- WRu2Cu in Fm-3m: HISS cell volume V 215.9 Å³, number of atoms in the cell 16
- Br<sub>2</sub>SiY<sub>2</sub> in P-3m1: r²SCAN+rVV10 unit-cell volume (Z = 1) 143.2 Å³, volume per atom 28.63 Å³